Simulation summary

Task: estimate the DFT (r2SCAN) result for LiCr2O4 (space group Pmc2_1).
Answer: M_tot 5.00 μB per formula unit

Task: estimate the HSE12s result for Cs2RuBrCl5 (space group I4mm) (remark: another spin order may be lower).
Answer: M_tot 2.00 μB per formula unit

Task: estimate the DFT (r2SCAN) result for MoOs3 (space group P6_3/mmc).
Answer: M_tot 0.00 μB per formula unit

Q: What does SOGGA give for Eu2Rh2Al8SiGe3 (space group I4mm) (remark: another spin order may be lower)?
A: The M_tot is 13.64 μB per formula unit.